DFT results

r2SCAN gives monoclinic Ti2S3 in No. 11 a lightness (L*) of 62, an a* (CIELAB colour) of -2, a CIELAB yellow-blue coordinate b* of 2 and a CIELAB chroma C* of 2.
r2SCAN predicts that orthorhombic SrCuSn3 in No. 63 has a lightness (L*) of 82, an a* (CIELAB colour) of -1, a CIELAB yellow-blue coordinate b* of 6 and a CIELAB chroma C* of 6.
r2SCAN+rVV10 gives bcc Bi a lightness (L*) of 91, an a* (CIELAB colour) of 1, a CIELAB yellow-blue coordinate b* of 5 and a CIELAB chroma C* of 5.
r2SCAN gives orthorhombic Pd2PtCd in No. 65 a lightness (L*) of 84, an a* (CIELAB colour) of 0.00, a CIELAB yellow-blue coordinate b* of 5 and a CIELAB chroma C* of 5.